First-principles data

magnesite (magnesium carbonate) (space group #167), oxygen-site chlorine, in the growth regime where the defect forms most readily | r2SCAN with HSE06 band edges | charge-state +1 formation energy (EF at the VB maximum): 0.05 eV | charge-state 0 formation energy (EF at the VB maximum): 4.58 eV | charge-state -1 formation energy (EF at the VB maximum): 10.16 eV
Nb2OF8 (space group P2/c), F vacancy, site 4g at 0.46 0.1 0.08, in the growth that favours it most | r2SCAN+rVV10 with HSE06 band edges | charge-state +1 formation energy (EF at the VB maximum): -4.03 eV | charge-state 0 formation energy (EF at the VB maximum): 0.71 eV | charge-state -1 formation energy (EF at the VB maximum): 7.69 eV
GeSe2 (space group Fdd2), F on Se's site, site 16b at 0.06 0.13 0.67, in the growth that favours it most | r2SCAN+rVV10 with HSE06 band edges | charge-state +1 formation energy (EF at the VB maximum): -0.01 eV | charge-state 0 formation energy (EF at the VB maximum): 1.29 eV | charge-state -1 formation energy (EF at the VB maximum): 2.67 eV
BaAl4O7 (space group #31), aluminum-site cobalt, 4b lattice site, (x, y, z) = (0.25, 0.18, 0.47), growth limit where this defect forms most easily | r2SCAN with HSE06 band edges | charge-state -1 formation energy (EF at the VB maximum): 4.12 eV | charge-state -2 formation energy (EF at the VB maximum): 9.84 eV | charge-state -3 formation energy (EF at the VB maximum): 16.55 eV
scheelite-type BaWO4 (space group I41/a), N on O's site, in the growth that favours it most | r2SCAN with HSE06 band edges | charge-state +3 formation energy (EF at the VB maximum): -2.01 eV | charge-state +2 formation energy (EF at the VB maximum): -1.15 eV | charge-state 0 formation energy (EF at the VB maximum): 2.60 eV | charge-state -1 formation energy (EF at the VB maximum): 5.30 eV
Ca2Bi2Se5 (space group #164), bismuth interstitial, in the growth regime where the defect forms most readily | r2SCAN+rVV10 with HSE06 band edges (remark: further charges may be stable) | charge-state +3 formation energy (EF at the VB maximum): -1.57 eV | charge-state +1 formation energy (EF at the VB maximum): 1.22 eV | charge-state -1 formation energy (EF at the VB maximum): 3.95 eV
bridgmanite (magnesium metasilicate), silicon-site phosphorus, in the growth regime where the defect forms most readily | r2SCAN with HSE06 band edges | charge-state +1 formation energy (EF at the VB maximum): -1.80 eV | charge-state 0 formation energy (EF at the VB maximum): 4.20 eV | charge-state -1 formation energy (EF at the VB maximum): 9.47 eV
silver orthosilicate (space group #86), silver-site strontium, in equilibrium with the host's decomposition products | r2SCAN with HSE06 band edges (remark: further charges may be stable) | charge-state +1 formation energy (EF at the VB maximum): 1.12 eV | charge-state -1 formation energy (EF at the VB maximum): 4.47 eV